DFT results

formula & symmetry & theory & result \\
\hline
LaY3Ni2 & C2/m, No. 12 & r2SCAN & unit cell volume 628.8 Å³; number of formula units Z 4 \\
MgRu2RhIr2 & P4mm, No. 99 & r2SCAN & unit cell volume (Z = 1) 85.38 Å³; volume per atom 14.23 Å³ \\